Simulation summary

formula, symmetry, functional, result
Ag2Cu4Ir, Imm2, SOGGA, unit cell volume (Z = 2) 184.8 Å³; volume per atom 13.20 Å³
SiGeN2O, P21, r²SCAN, unit cell volume 128.1 Å³; number of formula units Z 2
CoNiSi, Pnma, PBE, unit cell volume (Z = 4) 130.6 Å³
rhombohedral perovskite potassium metaniobate, -, HSE06, "volume of the unit cell (hexagonal axes, 15 atoms) 194.6 Å³"
Si8TaTiZr2, C222, PET-OMat-S (machine-learned potential), cell volume 373.4 Å³; number of formula units Z 2; volume per atom 15.56 Å³
C2TaW2, Immm, r²SCAN, volume of the unit cell 120.0 Å³; number of formula units Z 2
holmium orthoferrite (HoFeO3), -, PBE0, unit cell volume 221.8 Å³; number of formula units Z 4; volume per atom 11.09 Å³
rutile zinc(II) fluoride, -, LDA, unit cell volume (Z = 2) 67.09 Å³